DFT results

Formula & Symmetry & Case & Theory & Remark & Result \\
\hline
NdRuAsO & P4/nmm, No. 129 & - & r2SCAN + spin-orbit coupling & The undoped crystal's own electrons and holes change the coefficient by 10 μV/K or more up to 10²¹ per cm³ at 300 K, up to 10²¹ at 600 K and up to 10²¹ at 900 K, and the second set's often at heavier doping and lower temperature too. Those values hang on the overlap, and on giving electrons and holes the same relaxation time. r2SCAN can close a real gap. In the DFT code and without spin-orbit coupling, HSE06 gives these bands no gap & 300 K conductivity-to-relaxation-time ratio (undoped) 140 ×10¹⁸ per Ω m s; 600 K conductivity-to-relaxation-time ratio (undoped) 140 ×10¹⁸ per Ω m s; 900 K conductivity-to-relaxation-time ratio (undoped) 140 ×10¹⁸ per Ω m s \\
Ba2TaMoO6 & Fm-3m, No. 225 & - & r2SCAN+U & - & Pugh's ratio B/G 1.71; P-wave velocity V_P 6.25 km/s; S-wave velocity V_S 3.58 km/s; Debye velocity 3.98 km/s; Debye temperature (Θ_D) 493 K; minimum lattice contribution to the thermal conductivity 1.3 W m-1 K-1 \\
Ba2IrAu3Sn4 & P-4m2 & - & r2SCAN & - & number of 5p electrons per barium atom in filled states 6.0; mean energy of the filled barium 5p states measured from the Fermi level -13.70 eV; number of 5d electrons per iridium atom in filled states 8.4; mean energy of the filled iridium 5d states measured from the Fermi level -2.11 eV; number of 5d electrons per gold atom in filled states 9.7; mean energy of the filled gold 5d states measured from the Fermi level -5.04 eV \\
Sr5Te4S & I4/mmm, No. 139 & - & r2SCAN+rVV10 & - & m_n* parallel to the (001) plane 0.32 m₀; effective electron mass in the c direction 0.61 m₀ \\
BaH(OH) & P4/nmm, No. 129 & - & r2SCAN & - & enthalpy of formation -1.47 eV/atom \\
NdNi2SbO6 & C2/m, No. 12 & - & r2SCAN+U+rVV10 & 4f moments left out & net spin moment 0.00 Bohr magnetons per atom \\
Cs2MnTe2 & Ibam, No. 72 & - & r2SCAN+rVV10 & - & number of 5p electrons per tellurium atom in filled states 5.2; VBM-referenced center of mass of the occupied Te 5p partial DOS -1.31 eV \\
AgHfO(AsO4) & C2/c, No. 15 & - & r2SCAN & - & minimum As–O interatomic distance 1.69 Å; minimum Hf–O interatomic distance 2.01 Å; minimum Ag–O interatomic distance 2.26 Å \\
MnAl2Te4 & I-42m, No. 121 & - & r2SCAN+rVV10 shifted to the HSE06 gap & - & calculated energy difference ΔE (absorption onset minus band gap) 0.40 eV; threshold energy for direct absorption of 10 per micrometer 2.89 eV; α_direct at λ = 589 nm 0.00 per μm; theoretical maximum power conversion efficiency of a 0.5 μm thick solar cell from direct absorption 13.1 % \\
V2O5 & C2/m, No. 12 & n-type carriers & HSE06 + spin-orbit coupling & - & peak thermoelectric power factor per relaxation time at 300 K 8.6 ×10¹⁰ W/(m K² s); peak thermoelectric power factor per relaxation time at 600 K 17 ×10¹⁰ W/(m K² s); peak thermoelectric power factor per relaxation time at 900 K 20 ×10¹⁰ W/(m K² s) \\
Fe2Ni9Ag & P4/mmm, No. 123 & - & r2SCAN & - & net spin moment 1.03 Bohr magnetons per atom \\
VRu3 & Pmm2, No. 25 & - & r2SCAN & - & V_zz at the V nucleus -1.30 ×10²¹ V/m²; V quadrupolar asymmetry parameter η_Q 0.64; V NQCC (absolute value) 1.64 MHz; max. NQR freq. (V) 0.336 MHz \\
Zr2V3Ru & P63/mmc & - & r2SCAN & - & worst-axis resistivity scaling figure of merit ρ_0 × λ 20.0 ×10⁻¹⁶ Ω m² \\
olivine-type Ca2GeS4 & - & positive charge carriers (holes) & HSE06 + spin-orbit coupling & - & peak thermoelectric power factor per relaxation time at 300 K 13 ×10¹⁰ W/(m K² s); peak thermoelectric power factor per relaxation time at 600 K 20 ×10¹⁰ W/(m K² s) \\
NiS & R-3m, No. 166 & - & r2SCAN+rVV10 & - & average DOS within approximately ±0.2 eV of the Fermi level 0.709 states/eV per atom; average electron speed at the Fermi level 4.104 10⁵ m/s \\
Ta0.8Ca0.2O2.2 on GaN & - & - & r2SCAN with hybrid band edges & a learned potential made the glass & hole injection barrier 1.177 eV \\
Sr2Cr2OS2F2 & I4/mmm & at 12 GPa & PBEsol+U & - & net spin moment 0.89 Bohr magnetons per atom \\
amorphous Ti42Ta23Zr19Al16 oxide & - & - & r2SCAN & a learned potential made the glass & static relative permittivity ε_r 20.446 \\
Tl2SiS3 & P-1, No. 2 & - & r2SCAN+rVV10 & - & C11 33.5 GPa; C12 15.6 GPa; C13 12.6 GPa; C22 38.7 GPa; C23 14.7 GPa; C33 50.9 GPa \\
ScCrMnC2 & C2/m, No. 12 & - & r2SCAN & - & largest local spin moment inside an integration sphere 1.40 μB \\
Sc2CoP & Amm2, No. 38 & - & r2SCAN & - & average volume per atom 16.7 A^3/atom \\
MgTiAuAg & F-43m, No. 216 & Cu atom occupying an Ag lattice site (CuAg), 1 in 8 & SevenNet-0 (machine-learned potential) & - & ΔE_sub -0.11 eV \\
Sr2Cu2HfS5 & C2/m, No. 12 & - & r2SCAN & - & √⟨u²⟩ per Cartesian component for Sr at 0 K 0.047 Å; √⟨u²⟩ per Cartesian component for Cu at 0 K 0.051 Å; √⟨u²⟩ per Cartesian component for Hf at 0 K 0.035 Å; √⟨u²⟩ per Cartesian component for S at 0 K 0.051 Å \\
V9Zn & Cmmm, No. 65 & - & r2SCAN & - & shear elastic modulus 23 GPa; modulus of elasticity 65 GPa \\
Ag2BiAuCl6 & P1 & - & r2SCAN+rVV10 & - & V_zz at the Bi nucleus 16.3 ×10²¹ V/m²; Bi quadrupolar asymmetry parameter η_Q 0.31; Bi NQCC (absolute value) 166 MHz; max. NQR freq. (Bi) 27.4 MHz \\
(100) Ba3Ta5O15 surface & P4/mbm, No. 127 & outermost layer TaO (out of TaO2), subsurface O (out of TaO2), Ba, O, O, TaO, O, O, BaTaO, O, O, TaO, O, O, Ba and TaO2 & r2SCAN & - & directionally averaged tensile surface stress 0.4 N/m \\
MnSnF6 & P-1, No. 2 & on the lattice of CuSnF6 & N12-SX & - & calculated band-gap energy 3.29 eV \\
LaNiSb & P6_3/mmc, No. 194 & - & r2SCAN+rVV10 & - & bulk modulus B_0 91 GPa \\
LaZrAs2 & R-3m, No. 166 & - & r2SCAN & metallic, and in good metals electrons carry most of the heat & Wiedemann–Franz estimate of κ_e at T = 300 K 28 W m-1 K-1; Pugh's ratio B/G 1.69; P-wave velocity V_P 5.12 km/s; S-wave velocity V_S 2.95 km/s; Debye velocity 3.27 km/s; Debye temperature (Θ_D) 336 K; minimum lattice contribution to the thermal conductivity 0.73 W m-1 K-1 \\
Sc6Sn2O & P-3m1, No. 164 & - & r2SCAN & - & calculated SOC-corrected band gap 0.00 eV \\
LiInZr2S6 & I4_1/amd, No. 141 & - & r2SCAN+rVV10 & - & calculated band-gap energy 1.49 eV \\
Ti3TaNb2GeSi2 & Amm2, No. 38 & - & r2SCAN & - & average DOS within approximately ±0.2 eV of the Fermi level 0.739 states/eV per atom \\